According to r2SCAN+SOC, holes in Zn2TeSe in P3m1 (remark: The undoped crystal's own electrons and holes change the coefficient by 10 μV/K or more up to 10¹⁸ per cm³ at 900 K, and the second set's often at heavier doping and lower temperature too. Those values hang on the gap, and on giving electrons and holes the same relaxation time. r2SCAN usually makes a gap too narrow. HSE06 gives these bands a gap of 1.21 eV) has a S (900 K, doping 1e+18 cm⁻³) of 488 μV/K, a S (900 K, doping 1e+19 cm⁻³) of 367 μV/K, a S (900 K, doping 1e+20 cm⁻³) of 189 μV/K and a S (900 K, doping 1e+21 cm⁻³) of 74 μV/K.

At the r2SCAN+SOC level, holes in Ca2Bi in I4/mmm (remark: The undoped crystal's own electrons and holes change the coefficient by 10 μV/K or more up to 10¹⁹ per cm³ at 300 K, up to 10²⁰ at 600 K and up to 10²¹ at 900 K, and the second set's often at heavier doping and lower temperature too. Those values, of which some even have their sign reversed, hang on the gap, and on giving electrons and holes the same relaxation time. r2SCAN usually makes a gap too narrow. HSE06 gives these bands a gap of 0.44 eV) shows a S (900 K, doping 1e+18 cm⁻³) of -101 μV/K, a S (900 K, doping 1e+19 cm⁻³) of -99 μV/K, a S (900 K, doping 1e+20 cm⁻³) of -69 μV/K and a S (900 K, doping 1e+21 cm⁻³) of 102 μV/K.

According to r2SCAN+SOC, conduction electrons in cubic Ca$_{6}$TiO$_{8}$ in Fm$\bar{3}$m, #225 has a S (900 K, doping 1e+18 cm⁻³) of -818 μV/K, a S (900 K, doping 1e+19 cm⁻³) of -620 μV/K, a S (900 K, doping 1e+20 cm⁻³) of -422 μV/K and a S (900 K, doping 1e+21 cm⁻³) of -225 μV/K.

According to r2SCAN+SOC, conduction electrons in orthorhombic Sr$_{2}$SiO$_{4}$ has a S (900 K, doping 1e+18 cm⁻³) of -534 μV/K, a S (900 K, doping 1e+19 cm⁻³) of -338 μV/K and a S (900 K, doping 1e+20 cm⁻³) of -156 μV/K.

At the HSE06+SOC level, p-type transport in monoclinic Al$_{10}$Si$_{2}$O$_{19}$ in Pm, #6 (remark: The holes are so heavy that they may hop rather than move in bands, which the calculation assumes) shows a S (900 K, doping 1e+18 cm⁻³) of 806 μV/K, a S (900 K, doping 1e+19 cm⁻³) of 607 μV/K, a S (900 K, doping 1e+20 cm⁻³) of 408 μV/K and a S (900 K, doping 1e+21 cm⁻³) of 201 μV/K.

At the HSE06+SOC level, p-type transport in rhombohedral LaAg$_{3}$S$_{3}$ in R$\bar{3}$, #148 shows a S (900 K, doping 1e+18 cm⁻³) of 769 μV/K, a S (900 K, doping 1e+19 cm⁻³) of 570 μV/K, a S (900 K, doping 1e+20 cm⁻³) of 372 μV/K and a S (900 K, doping 1e+21 cm⁻³) of 176 μV/K.

At the HSE06+SOC level, conduction electrons in monoclinic ScAs$_{3}$O$_{9}$ in Cc, #9 shows a S (900 K, doping 1e+18 cm⁻³) of -574 μV/K, a S (900 K, doping 1e+19 cm⁻³) of -377 μV/K, a S (900 K, doping 1e+20 cm⁻³) of -189 μV/K and a S (900 K, doping 1e+21 cm⁻³) of -43 μV/K.

At the HSE06+SOC level, p-type transport in hexagonal BaCa$_{2}$Y$_{6}$O$_{12}$ in P$\bar{6}$, #174 (remark: The holes are so heavy that they may hop rather than move in bands, which the calculation assumes) shows a S (900 K, doping 1e+18 cm⁻³) of 845 μV/K, a S (900 K, doping 1e+19 cm⁻³) of 647 μV/K, a S (900 K, doping 1e+20 cm⁻³) of 449 μV/K and a S (900 K, doping 1e+21 cm⁻³) of 250 μV/K.

At the HSE06+SOC level, conduction electrons in rhombohedral CuGePS in R3m, #160 shows a S (900 K, doping 1e+18 cm⁻³) of -264 μV/K, a S (900 K, doping 1e+19 cm⁻³) of -402 μV/K, a S (900 K, doping 1e+20 cm⁻³) of -241 μV/K and a S (900 K, doping 1e+21 cm⁻³) of -101 μV/K.

At the r2SCAN+SOC level, p-type transport in monoclinic Ca$_{2}$Ag$_{3}$TaO$_{6}$ in C2/m, #12 shows a S (900 K, doping 1e+18 cm⁻³) of 861 μV/K, a S (900 K, doping 1e+19 cm⁻³) of 663 μV/K, a S (900 K, doping 1e+20 cm⁻³) of 464 μV/K and a S (900 K, doping 1e+21 cm⁻³) of 264 μV/K.

At the HSE06+SOC level, holes in SiO2 in Ibam shows a S (900 K, doping 1e+18 cm⁻³) of 858 μV/K, a S (900 K, doping 1e+19 cm⁻³) of 660 μV/K, a S (900 K, doping 1e+20 cm⁻³) of 461 μV/K and a S (900 K, doping 1e+21 cm⁻³) of 262 μV/K.

According to r2SCAN+SOC, conduction electrons in NASICON-type CaZr$_{4}$(PO$_{4}$)$_{6}$ (remark: The electrons are so heavy that they may hop rather than move in bands, which the calculation assumes) has a S (900 K, doping 1e+18 cm⁻³) of -783 μV/K, a S (900 K, doping 1e+19 cm⁻³) of -584 μV/K, a S (900 K, doping 1e+20 cm⁻³) of -385 μV/K and a S (900 K, doping 1e+21 cm⁻³) of -183 μV/K.

At the HSE06+SOC level, conduction electrons in orthorhombic CsClO$_{4}$ shows a S (900 K, doping 1e+18 cm⁻³) of -553 μV/K, a S (900 K, doping 1e+19 cm⁻³) of -356 μV/K and a S (900 K, doping 1e+20 cm⁻³) of -172 μV/K.

According to r2SCAN+SOC, p-type transport in monoclinic ordered CuGaTe$_{1.5}$S$_{0.5}$ in C2, #5 (remark: The undoped crystal's own electrons and holes change the coefficient by 10 μV/K or more up to 10¹⁸ per cm³ at 900 K, and the second set's often at heavier doping and lower temperature too. Those values hang on the gap, and on giving electrons and holes the same relaxation time. r2SCAN usually makes a gap too narrow. HSE06 gives these bands a gap of 1.36 eV) has a S (900 K, doping 1e+18 cm⁻³) of 339 μV/K, a S (900 K, doping 1e+19 cm⁻³) of 445 μV/K, a S (900 K, doping 1e+20 cm⁻³) of 264 μV/K and a S (900 K, doping 1e+21 cm⁻³) of 126 μV/K.

At the HSE06+SOC level, electrons in Al2SeO6 in Pnnm shows a S (900 K, doping 1e+18 cm⁻³) of -670 μV/K, a S (900 K, doping 1e+19 cm⁻³) of -473 μV/K, a S (900 K, doping 1e+20 cm⁻³) of -288 μV/K and a S (900 K, doping 1e+21 cm⁻³) of -151 μV/K.

At the HSE06+SOC level, electrons in BaSrAuSb in F-43m shows a S (900 K, doping 1e+18 cm⁻³) of -338 μV/K, a S (900 K, doping 1e+19 cm⁻³) of -455 μV/K, a S (900 K, doping 1e+20 cm⁻³) of -272 μV/K and a S (900 K, doping 1e+21 cm⁻³) of -117 μV/K.

According to HSE06+SOC, electrons in the conduction band of Ag6CrSiO8 in I4_1/amd has a S (900 K, doping 1e+18 cm⁻³) of -327 μV/K, a S (900 K, doping 1e+19 cm⁻³) of -358 μV/K and a S (900 K, doping 1e+20 cm⁻³) of -182 μV/K.

According to HSE06+SOC, conduction electrons in forsterite (Mg$_{2}$SiO$_{4}$) has a S (900 K, doping 1e+18 cm⁻³) of -526 μV/K, a S (900 K, doping 1e+19 cm⁻³) of -330 μV/K and a S (900 K, doping 1e+20 cm⁻³) of -150 μV/K.

According to r2SCAN+SOC, conduction electrons in cubic Rb$_{2}$LiDyBr$_{6}$ in Fm$\bar{3}$m, #225 has a S (900 K, doping 1e+18 cm⁻³) of -774 μV/K, a S (900 K, doping 1e+19 cm⁻³) of -576 μV/K, a S (900 K, doping 1e+20 cm⁻³) of -378 μV/K and a S (900 K, doping 1e+21 cm⁻³) of -187 μV/K.

According to HSE06+SOC, conduction electrons in orthorhombic Li$_{4}$Sr$_{3}$Sb$_{4}$ in Immm, #71 has a S (900 K, doping 1e+18 cm⁻³) of -11 μV/K, a S (900 K, doping 1e+19 cm⁻³) of -14 μV/K, a S (900 K, doping 1e+20 cm⁻³) of -43 μV/K and a S (900 K, doping 1e+21 cm⁻³) of -38 μV/K.

According to r2SCAN+SOC, conduction electrons in monoclinic Ag$_{2}$HgGeSeS$_{3}$ in Cm, #8 (remark: The undoped crystal's own electrons and holes change the coefficient by 10 μV/K or more up to 10¹⁸ per cm³ at 600 K and up to 10¹⁹ at 900 K, and the second set's often at heavier doping and lower temperature too. Those values hang on the gap, and on giving electrons and holes the same relaxation time. r2SCAN usually makes a gap too narrow. HSE06 gives these bands a gap of 1.04 eV) has a S (900 K, doping 1e+18 cm⁻³) of -174 μV/K, a S (900 K, doping 1e+19 cm⁻³) of -174 μV/K and a S (900 K, doping 1e+20 cm⁻³) of -81 μV/K.

According to r2SCAN+SOC, holes in AgBi2InS5 in Cmc21 (remark: The undoped crystal's own electrons and holes change the coefficient by 10 μV/K or more up to 10¹⁸ per cm³ at 900 K, and the second set's often at heavier doping and lower temperature too. Those values hang on the gap, and on giving electrons and holes the same relaxation time. r2SCAN usually makes a gap too narrow. HSE06 gives these bands a gap of 1.51 eV) has a S (900 K, doping 1e+18 cm⁻³) of 407 μV/K, a S (900 K, doping 1e+19 cm⁻³) of 490 μV/K, a S (900 K, doping 1e+20 cm⁻³) of 297 μV/K and a S (900 K, doping 1e+21 cm⁻³) of 105 μV/K.

At the r2SCAN+SOC level, p-type transport in monoclinic PdSnS$_{3}$ in C2/m, #12 (remark: The undoped crystal's own electrons and holes change the coefficient by 10 μV/K or more up to 10¹⁸ per cm³ at 900 K, and the second set's often at heavier doping and lower temperature too. Those values hang on the gap, and on giving electrons and holes the same relaxation time. r2SCAN usually makes a gap too narrow. HSE06 gives these bands a gap of 1.97 eV) shows a S (900 K, doping 1e+18 cm⁻³) of 622 μV/K, a S (900 K, doping 1e+19 cm⁻³) of 486 μV/K, a S (900 K, doping 1e+20 cm⁻³) of 292 μV/K and a S (900 K, doping 1e+21 cm⁻³) of 129 μV/K.

At the r2SCAN+SOC level, p-type transport in scotlandite (PbSO$_{3}$) shows a S (900 K, doping 1e+18 cm⁻³) of 734 μV/K, a S (900 K, doping 1e+19 cm⁻³) of 536 μV/K, a S (900 K, doping 1e+20 cm⁻³) of 338 μV/K and a S (900 K, doping 1e+21 cm⁻³) of 152 μV/K.